Simulation summary

Th-Sc-Ru compound ThSc3Ru4 [R-3m, no. 166]
functional: r²SCAN
electronic DOS at the Fermi energy: 0.41 per eV per atom